Computed values

BaCd2As2 (I4/mmm) was studied in HSE06+D3, where its total magnetic moment equals 0.00 μB per formula unit.
Within r²SCAN, Sr2CuO5C (I4/m) is found to have a magnetic moment of 0.00 μB per formula unit.
Within r²SCAN+rVV10, BiLa4As2 (Cmcm) is found to have a magnetic moment per formula unit of 0.97 μB.
Within r²SCAN, RbPF6 (rubidium hexafluorophosphate) (Cmc21) is found to have a magnetic moment of 0.00 μB per formula unit.
GdOCl (gadolinium oxychloride) (R-3m) was studied in r²SCAN+rVV10, where its total magnetic moment equals 0.00 μB/formula unit.
3R-ZrCl2 (R3m) was studied in HSE06+D3, where its magnetic moment equals 0.00 μB per formula unit.
Within r²SCAN+U, V5TiMg12O18 (C2/m) (remark: the magnetic order is undecided) is found to have a net magnetic moment of 1.00 μB per formula unit.
Cu2GeO5 (P-1) was studied in r²SCAN+rVV10, where its magnetic moment equals 0.00 μB/formula unit.
WHfV2S8 (Pmm2) was studied in r²SCAN+D3(BJ) (remark: another spin order may be lower), where its net moment per formula unit equals 1.73 μB.
Within r²SCAN, MgAgF3 (R-3c) is found to have a net magnetic moment per formula unit of 0.00 μB.
Within r²SCAN, Nb4TaOs3K8O24 (P4/mmm) is found to have a total magnetic moment of 0.00 μB/formula unit.
Mn6PbGeC2 (P4/mmm) was studied in GGA-PBE (remark: another spin order may be lower), where its magnetic moment equals 7.91 μB per formula unit.
AgMgCl3 (R-3) was studied in r²SCAN+rVV10, where its magnetic moment equals 0.00 μB/formula unit.
Al2Ni5Fe (Pbam) was studied in r²SCAN, where its total magnetic moment per formula unit equals 4.09 μB.
Within BEEF-vdW, Ni3Sr2O5 (Immm) (remark: another spin order may be lower) is found to have a net moment of 3.23 μB/formula unit.
Within r²SCAN, IrSc2H2 (I4/mmm) is found to have a net magnetic moment of 0.00 μB/formula unit.